First-principles data

| compound | symmetry | system | method | magnetic ions' share of the states at the poorer edge of the gap by DMFT, taken as 0 if there is no gap or a wide band sets it [%] |
|---|---|---|---|---|
| Fe2Ga3 | P-3m1 | double counting: fixed, kelvin: 600 | r2SCAN+DMFT at 600 K with a fixed double counting | 0.00 |